| formula | symmetry | measured | functional | remark | result |
|---|---|---|---|---|---|
| NaAgThBr6 | P42nm | - | r²SCAN+rVV10 | - | energy above hull 42 meV/atom; cohesive energy 3.73 eV/atom; density 4.78 g/cm³; formation energy with spin-orbit coupling -1.550 eV/atom |
| Sr2TbPaP4 | P2/m | - | r²SCAN+rVV10 | 4f levels left out | energy above hull 10 meV/atom; density 5.57 g/cm³ |
| dysprosia (Dy₂O₃) | P3̄m1 | Dy2O3 (cubic, Ia-3): density = 8120 kg/m³ | DFT (r2SCAN) | 4f levels left out | energy above hull 44 meV/atom; density 9.21 g/cm³ |
| C15H14Cl2CuN6O2 | P-1 | - | r²SCAN+rVV10 | - | energy above hull 392 meV/atom; cohesive energy 4.76 eV/atom; density 1.76 g/cm³ |
| C₁₂H₁₈O₄ | Cc | - | r²SCAN+rVV10 | - | energy above hull 204 meV/atom; cohesive energy 4.56 eV/atom; density 1.36 g/cm³ |
| TaAu₃Se₄ | P4̄3m | - | r²SCAN+rVV10 | - | energy above hull 112 meV/atom; cohesive energy 4.11 eV/atom; density 8.31 g/cm³; formation energy with spin-orbit coupling -0.287 eV/atom |
| SnAgF₅ | C2/c | - | DFT (r2SCAN) | - | energy above hull 2 meV/atom; cohesive energy 3.77 eV/atom; density 4.62 g/cm³; formation energy with spin-orbit coupling -2.258 eV/atom |
| In₂Cs₃Sb₃ | Cmcm | - | r²SCAN+rVV10 | - | energy above hull 27 meV/atom; cohesive energy 2.54 eV/atom; density 5.26 g/cm³; formation energy with spin-orbit coupling -0.541 eV/atom |
| Ba2YbTaO6 | Fm-3m | - | DFT (r2SCAN) | - | energy above hull 0.0 meV/atom; cohesive energy 6.49 eV/atom; density 8.12 g/cm³; formation energy with spin-orbit coupling -3.393 eV/atom |
| ZrLi₂Se₃ | C2/m | - | DFT (r2SCAN) | - | energy above hull 0.0 meV/atom; cohesive energy 4.28 eV/atom; density 4.56 g/cm³ |
| RbFeMo2O8 | P-3 | - | r²SCAN+U | - | energy above hull 0.0 meV/atom; density 3.72 g/cm³ |
| pyrite-type magnesium ditelluride | - | - | r²SCAN+rVV10 | - | energy above hull 0.0 meV/atom; cohesive energy 2.99 eV/atom; density 5.31 g/cm³; formation energy with spin-orbit coupling -0.709 eV/atom |
| C₁₆H₂₀NiO₁₀ | P1̄ | - | r²SCAN+rVV10 | - | energy above hull 151 meV/atom; cohesive energy 4.86 eV/atom; density 1.81 g/cm³ |
| Ba2Fe2OS2F2 | I4/mmm | - | DFT (r2SCAN) | - | energy above hull 39 meV/atom; density 5.17 g/cm³ |
| MoNaCsS₄ | P2₁/m | - | r²SCAN+rVV10 | - | energy above hull 34 meV/atom; cohesive energy 3.95 eV/atom; density 3.19 g/cm³ |
| La₂Na₄Br₉ | P3̄c1 | - | r²SCAN+rVV10 | - | energy above hull 59 meV/atom; cohesive energy 3.69 eV/atom; density 3.80 g/cm³ |
| Na3Bi2ScSe6 | C2/m | - | r²SCAN+rVV10 | - | energy above hull 9 meV/atom; cohesive energy 3.59 eV/atom; density 5.53 g/cm³; formation energy with spin-orbit coupling -1.127 eV/atom |
| hexagonal cerium(III) phosphate | - | density = 4.19 g/cm³ (hexagonal) | r²SCAN+U | - | energy above hull 30 meV/atom; density 4.08 g/cm³ |
| SnLaCsI₆ | P312 | - | r²SCAN+rVV10 | - | energy above hull 66 meV/atom; cohesive energy 3.23 eV/atom; density 4.17 g/cm³; formation energy with spin-orbit coupling -1.299 eV/atom |
| Pt₂FrS₃ | R3̄m | - | r²SCAN+rVV10 | - | energy above hull 0.0 meV/atom; density 7.59 g/cm³; formation energy with spin-orbit coupling -0.788 eV/atom |
| C₇H₆AgI₂NS | P2₁/c | - | r²SCAN+rVV10 | - | energy above hull 174 meV/atom; cohesive energy 4.61 eV/atom; density 3.08 g/cm³; formation energy with spin-orbit coupling -0.055 eV/atom |
| V₃TlO₈ | P2₁/m | - | DFT (r2SCAN) | - | energy above hull 0.0 meV/atom; cohesive energy 5.57 eV/atom; density 4.92 g/cm³; formation energy with spin-orbit coupling -2.321 eV/atom |
| Hg₂AgBS₄ | Pmn2₁ | - | DFT (r2SCAN) | - | energy above hull 29 meV/atom; cohesive energy 3.00 eV/atom; density 6.46 g/cm³; formation energy with spin-orbit coupling -0.284 eV/atom |
| cobalt metastannate (CoSnO₃) | R3̄ | - | r²SCAN+U | - | energy above hull 26 meV/atom; density 6.56 g/cm³; formation energy with spin-orbit coupling -1.643 eV/atom |
| BaNa₂Si₄ | Ima2 | - | DFT (r2SCAN) | - | energy above hull 0.0 meV/atom; cohesive energy 3.51 eV/atom; density 2.67 g/cm³ |
| InY₃Na₄Se₈ | R3̄m | - | r²SCAN+rVV10 | - | energy above hull 18 meV/atom; cohesive energy 4.34 eV/atom; density 4.62 g/cm³ |
| HfCr₂KO₈ | C2/m | - | r²SCAN+U | - | energy above hull 69 meV/atom; density 3.77 g/cm³; formation energy with spin-orbit coupling -2.327 eV/atom |
| Sn₂IrRhTa₂ | Pm | - | DFT (r2SCAN) | - | energy above hull 0.0 meV/atom; cohesive energy 6.41 eV/atom; density 12.62 g/cm³; formation energy with spin-orbit coupling -0.574 eV/atom |
| CeScS3 | Pnma | - | DFT (r2SCAN) | - | energy above hull 0.0 meV/atom; cohesive energy 5.71 eV/atom; density 4.15 g/cm³ |
| V₅O₁₂ | P2₁/c | - | r²SCAN+U | - | energy above hull 28 meV/atom; density 2.97 g/cm³ |
| arsenic trifluoride (AsF₃) | Pna2₁ | - | r²SCAN+rVV10 | - | energy above hull 0.0 meV/atom; cohesive energy 3.73 eV/atom; density 3.65 g/cm³ |
| CrNpSe4 | P2/m | - | r²SCAN+rVV10 | - | energy above hull 136 meV/atom; cohesive energy 4.29 eV/atom; density 6.69 g/cm³; formation energy with spin-orbit coupling -1.057 eV/atom |